Calculated properties

S<sub>5</sub>Sc<sub>2</sub> (space group No. 2); r²SCAN+rVV10; formation energy -1.53 eV atom⁻¹
GePt<sub>2</sub>Si<sub>2</sub>(0 1 0) (space group No. 11), 3.6 Å film; PBEsol (remark: doubtful); density of electronic states g(E) within roughly 0.2 eV on either side of the Fermi level 0.305 states/eV per atom
K5Li3O4 (space group P-43m); r²SCAN; volume 17.6 Å^3/atom
AgMnO<sub>2</sub> (space group No. 12), at 300 K; r²SCAN+U; lattice thermal conductivity κ<sub>L</sub> 23 W/(m·K); κ<sub>lat</sub> without phonon-isotope scattering 23 W/(m·K); κ<sub>lat</sub> (grain size 100 nm) 14 W/(m·K); lattice contribution to the thermal diffusivity 8.8 mm²/s; C<sub>V</sub> per unit volume 2.63 MJ/(m³ K); heat-capacity-weighted anharmonic phonon linewidth as a percentage of frequency 1.7
orthorhombic CuMgPdO4 (space group #74); r²SCAN; net spin moment 0.00 μ_B/atom
Fm-3m TiN(100) on P63/mmc MnTe(10-10); r²SCAN+rVV10; smallest cross-interface atomic separation 3.11 Å; dipole potential step across the interface -1.59 eV
O<sub>2</sub>RbY (space group No. 166), F<sub>O</sub>; HSE06; (+1/0) level relative to the valence band maximum 5.12 eV; (+1/0) level's depth below the conduction band minimum 0.04 eV
Sr2CuZn (space group R3m), +1.2% uniaxial strain along [11-20]; PBEsol; volume 31.5 Å^3/atom